PET-OMat-S (machine-learned potential) predicts that wurtzite ClLi has a unit cell volume of 83.54 Å³ and a number of atoms in the cell of 4. r2SCAN gives Ba₃Hf₂O₇ [I4/mmm] a unit cell volume (Z = 2) of 379.9 Å³.